According to RPA@r2SCAN, SiGe (P63/mmc) has an E − EZB of 477.1 meV/atom.